Crystal; Space group; Theory; Lightest principal electron mass [m0]; Electron effective mass in the heaviest direction [m0]; Interband spacing to the next-higher band at the electron band edge [eV]; Minimum CB to CB+1 separation ΔE_min around the CBM [eV]; Energy of the lowest opposite-spin conduction state above the conduction band minimum [eV]; Lowest hole effective mass in any crystal direction [m0]
Zn3WN4; Pmn21; r²SCAN; 0.94; 1.45; 0.30; 0.00; 0.00; 1.29